| formula | space group | case | theory | result |
|---|---|---|---|---|
| titanium platinum phosphide TiPt₅P | P4/mmm | at the lattice parameters of ScPt₅P | PBEsol+DMFT | largest long-lived d-shell local moment in the paramagnetic state 0.219 μ_B; max. d-shell μ_inst 1.561 μ_B; ratio of the quasiparticle effective mass to the band mass 1.109 |
| FeCo₄Zn₅ intermetallic | P4/mmm | - | PBEsol+DMFT | largest long-lived d-shell local moment in the paramagnetic state 2.030 μ_B; max. d-shell μ_inst 2.420 μ_B |